Crystal, Symmetry, Method, Remark, Result
MgB₂C₂, Pnnm, r2SCAN, -, cell volume 92.00 Å³; number of atoms in the cell 10
VMo, P4/nmm, PBEsol, -, cell volume 56.27 Å³; number of atoms in the cell 4
ordered Cs₀.₅Rb₁.₅Cd₂OSe₂, P1, r2SCAN, -, cell volume 393.0 Å³; number of atoms in the cell 14; volume per atom 28.07 Å³
Sr3Sc2O5Te, P4/mmm, SevenNet-l3i5 (machine-learned potential), -, cell volume 197.4 Å³; number of atoms in the cell 11
cubic CaTiO₃, -, "PET-MAD (a learned potential that was trained on r2SCAN), at its own relaxed structure and not DFT's", -, cell volume 57.10 Å³; number of formula units Z 1
WAlO₄, C2/m, HSE06, -, cell volume 236.1 Å³; number of formula units Z 4; volume per atom 9.839 Å³
Mn2ReCSn, P4/mmm, PBEsol, -, cell volume (Z = 1) 62.05 Å³; volume per atom 12.41 Å³
Ag₂GeSSe₂, Cmc2₁, PET-OMat-S (machine-learned potential), -, cell volume 603.9 Å³; number of formula units Z 4; volume per atom 25.16 Å³
Pb2CaMoO6, Fm-3m, r2SCAN, -, cell volume (Z = 4) 563.9 Å³
Au₄Ag, I4/mmm, WC, -, cell volume (10 atoms) 170.4 Å³
TaW2BC, Pmc21, PBEsol, -, cell volume (10 atoms) 115.6 Å³
Ge3Sn, P3m1, r2SCAN, -, cell volume 103.3 Å³; number of atoms in the cell 4
LiAgPb2Te2F2, P-4m2, PBEsol, -, cell volume (8 atoms) 172.5 Å³
B6O, R-3m, r2SCAN+rVV10, -, cell volume (hexagonal axes) 306.2 Å³; number of atoms in the cell 42
MgHfIrGa, F-43m, rSCAN, -, cell volume 258.5 Å³; number of atoms in the cell 16; volume per atom 16.16 Å³
rooseveltite (BiAsO₄), -, HSE06, -, cell volume 328.3 Å³; number of formula units Z 4
BaSr₂NiS₄, C2/c, r2SCAN, not the ground state, cell volume 838.8 Å³; number of formula units Z 4
Pt₂AuAg, P2/m, LDA, -, cell volume 61.85 Å³; number of formula units Z 1
Ca2Pd2Si, Immm, r2SCAN+SOC, -, cell volume (10 atoms) 207.4 Å³; volume per atom 20.74 Å³
Cu₂CdSnSe₂S₂, Fmm2, r2SCAN, -, cell volume 729.0 Å³; number of atoms in the cell 32
corundum-type Ga₂O₃, -, LDA, -, cell volume (hexagonal axes) 282.3 Å³; number of formula units Z 6
CoOF, Pmn2₁, r2SCAN, -, cell volume (Z = 2) 61.92 Å³
C₁₄H₁₄I₆Sn, Cc, PBEsol, -, cell volume 2329 Å³; number of formula units Z 4
Sc2S3, Fddd, SevenNet-l3i5 (machine-learned potential), -, cell volume (Z = 16) 1721 Å³
InS, I4/mmm, SCAN, -, cell volume (8 atoms) 177.1 Å³; volume per atom 22.14 Å³
AlBiTaNbO8, P2, PBEsol, -, cell volume (12 atoms) 142.2 Å³
CeCm4O10, I4/mmm, r2SCAN, -, cell volume 398.4 Å³; number of atoms in the cell 30
Ag₃In(PO₄)₂, C2/m, r2SCAN, -, cell volume (28 atoms) 353.6 Å³; volume per atom 12.63 Å³
RuP₃, P-1, r2SCAN, -, cell volume (Z = 4) 244.8 Å³; volume per atom 15.30 Å³
ordered CdS₀.₅Se₀.₅, I-42d, PET-MAD-S 1.6 (machine-learned potential), -, cell volume 432.3 Å³; number of atoms in the cell 16
Cs₂IrF₅, P4/mmm, r2SCAN+rVV10, -, cell volume (Z = 1) 170.2 Å³
Mg₃InN₃, P4/mmm, TPSS, -, cell volume (Z = 1) 88.58 Å³; volume per atom 12.65 Å³